Simulation summary

compound & space group & case & functional & remark & top optical phonon [cm⁻¹] \\
\hline
As2CsNa5 & No. 71 & - & MACE-MPA-0 (machine-learned potential) & without LO-TO splitting & 246 \\
F6PtZr & No. 148 & - & SevenNet-0 (machine-learned potential) & doubtful: it relaxed to a cell whose proportions differ from the given one's by over 8%; without LO-TO splitting & 590 \\
Hf2NiSi2 & No. 12 & - & PET-OMat-S (machine-learned potential) & without LO-TO splitting & 427 \\
BeCd3S2Se2 & No. 160 & - & PET-OMAD-S (machine-learned potential) & without LO-TO splitting & 583 \\
Ga3Ta5 & No. 140 & - & r2SCAN & without LO-TO splitting & 297 \\
BaLu2Te4 & Pnma & - & r2SCAN+rVV10 & without LO-TO splitting & 162 \\
CoFeP2O7 & P1 & - & r2SCAN+U & has imaginary modes; without LO-TO splitting & 1118 \\
A15 PtTi3 & - & at 3 GPa & r2SCAN & without LO-TO splitting & 315 \\